DFT results

Au3Pd3Zr (P63/m); r2SCAN; imaginary part of the dielectric constant due to interband transitions at 0.5 eV: 91; imaginary part of the dielectric constant due to interband transitions at 0.75 eV: 67; imaginary part of the dielectric constant due to interband transitions at 1 eV: 38; imaginary part of the dielectric constant due to interband transitions at 1.25 eV: 31; imaginary part of the dielectric constant due to interband transitions at 1.5 eV: 30; imaginary part of the dielectric constant due to interband transitions at 2 eV: 24